With r2SCAN meta-GGA, we obtain for Nb6RhPd (Pm-3) a g(EF) of 0.82 per eV per atom.